Ba2TeSe2 in I4/mmm, interstitial H by r2SCAN+rVV10 with HSE06 band edges → zero-phonon line for hole capture in charge state 0 1.11 eV, reorganisation energy λ for hole capture by a centre of charge 0 0.70 eV, ⟨ħω⟩ (h⁺ capture, initial q = 0) 42 meV, classical activation barrier to radiationless hole capture at a centre of charge 0 0.06 eV
4H-silicon carbide, Mn interstitial defect by HSE06 → ZPL (e⁻ capture at q = +2) 2.28 eV, reorganisation energy λ for electron capture by a centre of charge +2 0.33 eV, average vibrational quantum for electron capture by a centre of charge +2 96 meV, photoluminescence peak energy for radiative recombination of a conduction-band electron with the defect in charge state +2 1.94 eV
magnesium cyanamide in P6$_{3}$/mmc, #194, Cu interstitial defect by r2SCAN with HSE06 band edges (remark: further charges may be stable) → zero-phonon line for hole capture in charge state -1 3.41 eV, reorganisation energy λ for hole capture by a centre of charge -1 1.08 eV, ⟨ħω⟩ (h⁺ capture, initial q = -1) 106 meV, lower bound on the HR factor for hole capture at charge -1 10.2, classical activation barrier to radiationless hole capture at a centre of charge -1 1.27 eV, E$_{em}$ (radiative h⁺ capture, initial charge -1) 2.34 eV
Cd$_{2}$GeSiP$_{4}$ in I-4, #82, Ge vacancy by r2SCAN with HSE06 band edges → ZPL (e⁻ capture at q = +1) 1.45 eV, reorganisation energy λ for electron capture by a centre of charge +1 0.57 eV, average vibrational quantum for electron capture by a centre of charge +1 22 meV, classical electron capture barrier ΔE$_{b}$ (initial charge +1) 0.34 eV, photoluminescence peak energy for radiative recombination of a conduction-band electron with the defect in charge state +1 0.88 eV, emission FWHM at 300 K for electron capture in charge state +1 0.42 eV
CdBeS$_{2}$ in Pna2$_{1}$, #33, F on the S site, Wyckoff position 4a (0.05, 0.6, 0.66) by r2SCAN with HSE06 band edges (remark: further charges may be stable) → zero-phonon line for hole capture in charge state -1 2.27 eV, reorganisation energy λ for hole capture by a centre of charge -1 0.59 eV, ⟨ħω⟩ (h⁺ capture, initial q = -1) 33 meV, lower bound on the HR factor for hole capture at charge -1 17.8, classical activation barrier to radiationless hole capture at a centre of charge -1 1.22 eV, E$_{em}$ (radiative h⁺ capture, initial charge -1) 1.69 eV
YPSe$_{3}$S in P-1, #2, Br on the Se site, Wyckoff position 2i (0.43, 0.26, 0.38) by r2SCAN+rVV10 with HSE06 band edges → zero-phonon line for hole capture in charge state 0 1.18 eV, reorganisation energy λ for hole capture by a centre of charge 0 0.64 eV, ⟨ħω⟩ (h⁺ capture, initial q = 0) 17 meV, lower bound on the HR factor for hole capture at charge 0 36.4, classical activation barrier to radiationless hole capture at a centre of charge 0 0.12 eV, E$_{em}$ (radiative h⁺ capture, initial charge 0) 0.54 eV
HgZnS$_{2}$ in Pmn2$_{1}$, #31, Zn vacancy by r2SCAN with HSE06 band edges → ZPL (e⁻ capture at q = +2) 1.05 eV, classical electron capture barrier ΔE$_{b}$ (initial charge +2) 0.01 eV
CuMg$_{2}$AlSe$_{4}$ in I-42m, #121, vanadium on the Mg site by r2SCAN with HSE06 band edges (remark: further charges may be stable) → zero-phonon line for hole capture in charge state 0 1.41 eV, reorganisation energy λ for hole capture by a centre of charge 0 0.35 eV, ⟨ħω⟩ (h⁺ capture, initial q = 0) 24 meV, lower bound on the HR factor for hole capture at charge 0 14.5, classical activation barrier to radiationless hole capture at a centre of charge 0 0.79 eV, E$_{em}$ (radiative h⁺ capture, initial charge 0) 1.06 eV
orthorhombic calcium zirconium oxide, O self-interstitial by r2SCAN with HSE06 band edges → zero-phonon line for hole capture in charge state -1 2.92 eV, reorganisation energy λ for hole capture by a centre of charge -1 2.23 eV
orthorhombic bismuth(III) selenide, Bi vacancy, Wyckoff position 4c at (0.01, 0.25, 0.17) by r2SCAN+rVV10 with HSE06 band edges → zero-phonon line for hole capture in charge state +2 0.81 eV, classical activation barrier to radiationless hole capture at a centre of charge +2 0.02 eV
rhombohedral lanthanum gallate in R-3c, #167, La antisite on the Ga site by r2SCAN with HSE06 band edges → ZPL (e⁻ capture at q = +1) 4.45 eV, reorganisation energy λ for electron capture by a centre of charge +1 1.34 eV, average vibrational quantum for electron capture by a centre of charge +1 61 meV, classical electron capture barrier ΔE$_{b}$ (initial charge +1) 1.81 eV, photoluminescence peak energy for radiative recombination of a conduction-band electron with the defect in charge state +1 3.11 eV, emission FWHM at 300 K for electron capture in charge state +1 0.74 eV
Ag2HgI4 in P-42m, Hg vacancy by r2SCAN+rVV10 with HSE06 band edges (remark: further charges may be stable) → ZPL (e⁻ capture at q = -1) 0.72 eV, reorganisation energy λ for electron capture by a centre of charge -1 0.56 eV, average vibrational quantum for electron capture by a centre of charge -1 11 meV, lower limit of the Huang-Rhys parameter for electron capture at q = -1 50.6, classical electron capture barrier ΔE$_{b}$ (initial charge -1) 0.01 eV
zirconium dioxide in Pca2$_{1}$, #29, Co on the Zr site by r2SCAN with HSE06 band edges → ZPL (e⁻ capture at q = -1) 3.20 eV, reorganisation energy λ for electron capture by a centre of charge -1 1.10 eV, average vibrational quantum for electron capture by a centre of charge -1 64 meV, lower limit of the Huang-Rhys parameter for electron capture at q = -1 17.3, classical electron capture barrier ΔE$_{b}$ (initial charge -1) 1.00 eV, photoluminescence peak energy for radiative recombination of a conduction-band electron with the defect in charge state -1 2.10 eV
ZnMoTeO6 in P21212, O vacancy, site 4c at 0.15 0.28 0.57 by r2SCAN+rVV10 with HSE06 band edges → zero-phonon line for hole capture in charge state -2 2.96 eV, reorganisation energy λ for hole capture by a centre of charge -2 1.17 eV, E$_{em}$ (radiative h⁺ capture, initial charge -2) 1.80 eV, emission bandwidth at 300 K for hole capture by a center of charge -2 0.64 eV
zinc-blende GeSi in F-43m, Gd on Si's site by r2SCAN with HSE06 band edges → zero-phonon line for hole capture in charge state -1 0.58 eV, reorganisation energy λ for hole capture by a centre of charge -1 0.27 eV, ⟨ħω⟩ (h⁺ capture, initial q = -1) 17 meV, lower bound on the HR factor for hole capture at charge -1 15.3, classical activation barrier to radiationless hole capture at a centre of charge -1 0.09 eV, E$_{em}$ (radiative h⁺ capture, initial charge -1) 0.32 eV
Sr$_{4}$SeS$_{3}$ in C2/m, #12, S vacancy, 2d site at (0, 0.5, 0.5) by r2SCAN+rVV10 with HSE06 band edges (remark: further charges may be stable) → ZPL (e⁻ capture at q = +2) 1.75 eV, average vibrational quantum for electron capture by a centre of charge +2 20 meV
YAl3N4 in Cm, N on Al's site, site 2a at 0.75 0 0.41 by r2SCAN with HSE06 band edges (remark: further charges may be stable) → zero-phonon line for hole capture in charge state -1 2.45 eV, reorganisation energy λ for hole capture by a centre of charge -1 0.71 eV, ⟨ħω⟩ (h⁺ capture, initial q = -1) 99 meV, lower bound on the HR factor for hole capture at charge -1 7.2, classical activation barrier to radiationless hole capture at a centre of charge -1 1.07 eV, E$_{em}$ (radiative h⁺ capture, initial charge -1) 1.74 eV
Sr$_{6}$CaHf(BO$_{3}$)$_{6}$ in R-3, #148, Al on the Hf site by r2SCAN with HSE06 band edges (remark: further charges may be stable) → ZPL (e⁻ capture at q = 0) 4.92 eV, reorganisation energy λ for electron capture by a centre of charge 0 1.41 eV, average vibrational quantum for electron capture by a centre of charge 0 79 meV, lower limit of the Huang-Rhys parameter for electron capture at q = 0 17.8, classical electron capture barrier ΔE$_{b}$ (initial charge 0) 2.18 eV, photoluminescence peak energy for radiative recombination of a conduction-band electron with the defect in charge state 0 3.51 eV
majindeite (Mg$_{2}$Mo$_{3}$O$_{8}$), Re on the Mo site by r2SCAN with HSE06 band edges (remark: further charges may be stable) → zero-phonon line for hole capture in charge state 0 1.01 eV, reorganisation energy λ for hole capture by a centre of charge 0 0.37 eV, ⟨ħω⟩ (h⁺ capture, initial q = 0) 65 meV, lower bound on the HR factor for hole capture at charge 0 5.8, classical activation barrier to radiationless hole capture at a centre of charge 0 0.27 eV, E$_{em}$ (radiative h⁺ capture, initial charge 0) 0.64 eV
Cd$_{2}$GeP$_{4}$ in Pnma, #62, Ge vacancy by r2SCAN with HSE06 band edges (remark: further charges may be stable) → ZPL (e⁻ capture at q = +2) 0.92 eV, reorganisation energy λ for electron capture by a centre of charge +2 0.53 eV, average vibrational quantum for electron capture by a centre of charge +2 11 meV, lower limit of the Huang-Rhys parameter for electron capture at q = +2 50.1, classical electron capture barrier ΔE$_{b}$ (initial charge +2) 0.07 eV
CsHoCdTe3 in Cmcm, Zr on Ho's site by r2SCAN+rVV10 with HSE06 band edges → zero-phonon line for hole capture in charge state 0 1.15 eV, reorganisation energy λ for hole capture by a centre of charge 0 0.29 eV, ⟨ħω⟩ (h⁺ capture, initial q = 0) 15 meV, lower bound on the HR factor for hole capture at charge 0 19.8, classical activation barrier to radiationless hole capture at a centre of charge 0 0.63 eV, E$_{em}$ (radiative h⁺ capture, initial charge 0) 0.86 eV
As$_{2}$Se$_{2}$S in C2/m, #12, S vacancy by r2SCAN+rVV10 with HSE06 band edges (remark: further charges may be stable; From another starting structure this defect rearranged the whole cell, so a lower form exists, its energies are upper limits, and its levels may be wrong) → ZPL (e⁻ capture at q = +2) 0.56 eV, reorganisation energy λ for electron capture by a centre of charge +2 0.36 eV, average vibrational quantum for electron capture by a centre of charge +2 18 meV, lower limit of the Huang-Rhys parameter for electron capture at q = +2 20.1, classical electron capture barrier ΔE$_{b}$ (initial charge +2) 0.03 eV
Ba$_{2}$CaPd$_{3}$O$_{6}$ in Fmmm, #69, H interstitial defect by r2SCAN with HSE06 band edges (remark: further charges may be stable) → zero-phonon line for hole capture in charge state 0 1.78 eV
wurtzite CdS in P63mc, P on S's site by r2SCAN+rVV10 with HSE06 band edges (remark: further charges may be stable) → ZPL (e⁻ capture at q = 0) 1.37 eV, reorganisation energy λ for electron capture by a centre of charge 0 0.23 eV, average vibrational quantum for electron capture by a centre of charge 0 26 meV, lower limit of the Huang-Rhys parameter for electron capture at q = 0 8.9, classical electron capture barrier ΔE$_{b}$ (initial charge 0) 1.40 eV, photoluminescence peak energy for radiative recombination of a conduction-band electron with the defect in charge state 0 1.14 eV